DFT results

When Mn1 Ni3 O4 (C2/m) is calculated with r2SCAN+U, the cell volume V (Z = 2) is 152.8 Å³.
We ran GGA-PBEsol on S5 Ta1 V1 (Pm) and found that its cell volume V is 140.2 Å³ and its number of formula units Z is 1.
When Al2 B1 Ga2 Sb5 (R3m) is calculated with PET-OMAD-S (machine-learned potential), the cell volume V (hexagonal axes) is 795.1 Å³ and the number of atoms in the cell is 30.
We ran B3LYP on potassium magnesium carbonate (R-3m) and found that its cell volume V (hexagonal axes) is 413.8 Å³ and its number of atoms in the cell is 33.
When Al1 Cu4 Ga1 O7 (P63/mmc) is calculated with SevenNet-0 (machine-learned potential), the cell volume V is 285.5 Å³ and the number of atoms in the cell is 26.
We ran GGA-PBEsol on BaBTe3 (P1) and found that its cell volume V is 341.7 Å³, its number of formula units Z is 2 and its volume per atom is 34.17 Å³.
When Ba1 O3 Sb1 (C2/m) is calculated with LDA, the cell volume V is 299.4 Å³, the number of formula units Z is 4 and the volume per atom is 14.97 Å³.
We ran PET-OMat-S (machine-learned potential) on Ga3 Ta1 V4 (Immm) and found that its cell volume V (16 atoms) is 234.2 Å³ and its volume per atom is 14.64 Å³.
When Ir4Ni2Pd3 (Immm) is calculated with HSEsol, the cell volume V (Z = 2) is 237.8 Å³.
We ran r²SCAN on Hf1 N6 Ti2 Zr3 (Cm) and found that its cell volume V (24 atoms) is 268.6 Å³.
When Ir4 P4 Sc1 Ta2 Y1 (Pm) is calculated with PET-OMAD-S (machine-learned potential), the cell volume V is 212.5 Å³, the number of formula units Z is 1 and the volume per atom is 17.71 Å³.
We ran LDA on Cu1 W5 (P4/mmm) and found that its cell volume V (Z = 1) is 88.94 Å³.